Simulation summary

r2SCAN+rVV10 shifted to the HSE06 gap predicts that ordered Sb2Se1.5S1.5 (P2_1/m, no. 11) has a calculated optical absorption onset relative to E_g of 0.15 eV, a direct absorption onset at α = 10 μm⁻¹ of 2.17 eV, a linear absorption coefficient (direct transitions, 589 nm) of 7.6 per μm and an ideal PCE at 0.5 μm absorber thickness (direct transitions only) of 25.3 %.
r2SCAN+rVV10 shifted to the HSE06 gap gives Ba2SiSe5 (Cm, no. 8) a calculated optical absorption onset relative to E_g of 0.38 eV, a direct absorption onset at α = 10 μm⁻¹ of 3.48 eV, a linear absorption coefficient (direct transitions, 589 nm) of 0.88 per μm and an ideal PCE at 0.5 μm absorber thickness (direct transitions only) of 18.1 %.
r2SCAN+rVV10 shifted to the HSE06 gap predicts that AgP15 (P-1, no. 2) has a calculated optical absorption onset relative to E_g of 0.32 eV, a direct absorption onset at α = 10 μm⁻¹ of 2.36 eV, a linear absorption coefficient (direct transitions, 589 nm) of 7.9 per μm and an ideal PCE at 0.5 μm absorber thickness (direct transitions only) of 19.5 %.
r2SCAN+rVV10 shifted to the HSE06 gap gives Sc3AlTe6 (Cmc21) a calculated optical absorption onset relative to E_g of 0.25 eV, a direct absorption onset at α = 10 μm⁻¹ of 2.20 eV, a linear absorption coefficient (direct transitions, 589 nm) of 8.1 per μm and an ideal PCE at 0.5 μm absorber thickness (direct transitions only) of 26.0 %.
r2SCAN+rVV10 shifted to the HSE06 gap gives BaAl2As2 (P2_1/c, no. 14) a calculated optical absorption onset relative to E_g of 0.25 eV, a direct absorption onset at α = 10 μm⁻¹ of 2.23 eV, a linear absorption coefficient (direct transitions, 589 nm) of 6.2 per μm and an ideal PCE at 0.5 μm absorber thickness (direct transitions only) of 23.1 %.
r2SCAN+rVV10 shifted to the HSE06 gap predicts that ICl2 (P1) has a calculated optical absorption onset relative to E_g of 0.04 eV, a direct absorption onset at α = 10 μm⁻¹ of 2.94 eV, a linear absorption coefficient (direct transitions, 589 nm) of 0.00 per μm and an ideal PCE at 0.5 μm absorber thickness (direct transitions only) of 8.0 %.
r2SCAN shifted to the HSE06 gap predicts that Ca3Cu2Si4O14 (C2/c, no. 15) has a calculated optical absorption onset relative to E_g of 0.07 eV, a direct absorption onset at α = 10 μm⁻¹ of 3.21 eV, a linear absorption coefficient (direct transitions, 589 nm) of 0.00 per μm and an ideal PCE at 0.5 μm absorber thickness (direct transitions only) of 13.0 %.
r2SCAN+rVV10 shifted to the HSE06 gap predicts that Tl3La2CeTe6 (C2/m, no. 12) has a calculated optical absorption onset relative to E_g of 1.58 eV, a direct absorption onset at α = 10 μm⁻¹ of 3.51 eV, a linear absorption coefficient (direct transitions, 589 nm) of 0.00 per μm and an ideal PCE at 0.5 μm absorber thickness (direct transitions only) of 4.4 %.
r2SCAN shifted to the HSE06 gap gives Na2BaOsO5 (Immm, no. 71) a calculated optical absorption onset relative to E_g of 0.31 eV, a direct absorption onset at α = 10 μm⁻¹ of 1.78 eV, a linear absorption coefficient (direct transitions, 589 nm) of 0.00 per μm and an ideal PCE at 0.5 μm absorber thickness (direct transitions only) of 19.2 %.
r2SCAN shifted to the HSE06 gap predicts that Sr3Ag2Fe2O5Se2 (I4/mmm, no. 139) has a calculated optical absorption onset relative to E_g of 0.21 eV, a direct absorption onset at α = 10 μm⁻¹ of 2.85 eV, a linear absorption coefficient (direct transitions, 589 nm) of 0.00 per μm and an ideal PCE at 0.5 μm absorber thickness (direct transitions only) of 14.2 %.
r2SCAN shifted to the HSE06 gap predicts that trilithium heptaphosphide (P2_12_12_1, no. 19) has a calculated optical absorption onset relative to E_g of 0.15 eV, a direct absorption onset at α = 10 μm⁻¹ of 3.16 eV, a linear absorption coefficient (direct transitions, 589 nm) of 0.00 per μm and an ideal PCE at 0.5 μm absorber thickness (direct transitions only) of 8.3 %.
r2SCAN shifted to the HSE06 gap predicts that Ca2MgAsP (Cmc21) has a calculated optical absorption onset relative to E_g of 0.22 eV, a direct absorption onset at α = 10 μm⁻¹ of 3.00 eV, a linear absorption coefficient (direct transitions, 589 nm) of 0.00 per μm and an ideal PCE at 0.5 μm absorber thickness (direct transitions only) of 14.4 %.